formula & system & functional & isomer shift δ at the Gd site referred to a source embedded in SmPd3 [mm/s] & nuclear quadrupole coupling constant of gadolinium [mm/s] & principal EFG component Vzz at the Gd site [×10²¹ V/m²] & EFG asymmetry parameter η at the Gd site \\
\hline
monoclinic double perovskite Sr2GdTaO6 & gadolinium-155 Mössbauer spectra & r²SCAN & 0.44 & 1.58 & 3.59 & 0.24 \\